crystal  symmetry  case  theory  result
rhombohedral GaAlN2  R-3m, #166  6 GPa  DFT (r2SCAN)  lowest ω_opt(Γ) (< 0 if imaginary) 204.6 cm-1
monoclinic Li3U2PuS6  C2/m, #12  -  DFT (r2SCAN)  bulk resistivity times mean free path along the axis where the product is largest 254 ×10⁻¹⁶ Ω m²; current spin polarization 100 %
BaTe3  Pmma  -  r2SCAN+rVV10  density of states at the Fermi level 0.13 per eV per atom
tetragonal Pb4SnS3Se2  I4/mmm, #139  uniaxial strain ∥ [110]: +2%, transverse dimensions constant  DFT (r2SCAN)  calculated min. direct gap 0.422 eV
monoclinic SrTiF5  C2/c, #15  -  r2SCAN+U  EFG tensor eigenvalue V_zz for Sr -5.24 ×10²¹ V/m²; η_Q(Sr) 0.30; size of the Sr NMR quadrupolar coupling C_Q 38.6 MHz; max. NQR freq. (Sr) 6.39 MHz; EFG tensor eigenvalue V_zz for Ti -3.81 ×10²¹ V/m²; η_Q(Ti) 0.21
trigonal Ga6N5As  P31m, #157  -  hybrid DFT (HSE06)  conduction-band effective mass 0.17 m0
orthorhombic BaCaCdSb2  Cmc21, #36  -  DFT (r2SCAN)  powder SHG coefficient 16.1 pm/V; maximum SHG coefficient d for parallel pump and harmonic polarizations 26.9 pm/V; Miller δ 0.018 pm/V
Na5US5  C2/m  -  DFT (r2SCAN)  conduction-band effective mass along b 3.6 m0; electron effective mass at 24° from [101] 27 m0